Q: What does DFT-r2SCAN give for CGeLi4O6 (No. 5)?
A: The volume of the unit cell is 234.2 Å³ and the number of formula units Z is 2.

Q: What does r2SCAN+rVV10 give for Ba2CdNpS5 (No. 36)?
A: The volume of the unit cell (36 atoms) is 956.9 Å³.

Task: estimate the DFT-r2SCAN result for Gd2N2O3U (No. 166).
Answer: volume of the unit cell (hexagonal axes) 322.8 Å³ and number of formula units Z 3

Q: What does DFT-PBEsol give for V6Mo3Mn2Cr (Cmmm)?
A: The volume of the unit cell is 308.5 Å³ and the number of atoms in the cell is 24.

Task: estimate the PET-OMat-S (machine-learned potential) result for IrNiGe2 (Pmn21).
Answer: volume of the unit cell (Z = 2) 120.4 Å³

Q: What does DFT-r2SCAN give for Cs2Te5 (No. 12)?
A: The volume of the unit cell (14 atoms) is 611.9 Å³.

Q: What does r2SCAN+rVV10 give for MgGe2Se5 (Pnma)?
A: The volume of the unit cell (32 atoms) is 837.1 Å³.

Q: What does DFT-r2SCAN give for BBaCuLaO5 (No. 100)?
A: The volume of the unit cell (Z = 2) is 233.5 Å³.

Q: What does PET-MAD-S 1.6 (machine-learned potential) give for Ca2F6Sr (No. 164)?
A: The volume of the unit cell (9 atoms) is 129.7 Å³.

Q: What does DFT-PBEsol give for Zr4Au4AlGa3 (P-43m)?
A: The volume of the unit cell is 241.8 Å³, the number of formula units Z is 1 and the volume per atom is 20.15 Å³.

Task: estimate the DFT-r2SCAN result for Ba7Gd6NiTe12 (R-3).
Answer: volume of the unit cell (hexagonal axes) 2967 Å³ and number of atoms in the cell 78

Q: What does r2SCAN+U give for MnIrO4 (Cmmm)?
A: The volume of the unit cell (Z = 2) is 122.8 Å³.

Q: What does DFT-PBEsol give for C2Nb4SZn (No. 187)?
A: The volume of the unit cell (8 atoms) is 110.3 Å³ and the volume per atom is 13.78 Å³.

Task: estimate the DFT-HSE06 result for hexagonal diamond Sn.
Answer: volume of the unit cell 140.7 Å³ and number of atoms in the cell 4

Q: What does DFT-r2SCAN give for Ba5Sr2Ag (Pbam)?
A: The volume of the unit cell is 894.2 Å³ and the number of formula units Z is 2.

Task: estimate the r2SCAN+SOC result for Sr3Pd7Al2 (R-3m).
Answer: volume of the unit cell (hexagonal axes) 701.8 Å³ and number of formula units Z 3